First-principles data

1. rhombohedral Cu₂Ga (R3m), (112̄0) surface: RPBE (remark: relaxed again to a volume 9% larger than its try's) adsorption energy of atomic oxygen at the GGA-RPBE level 0.23 eV, RPBE adsorption energy of CO -0.86 eV, O adsorption energy minus CO adsorption energy (RPBE) 1.09 eV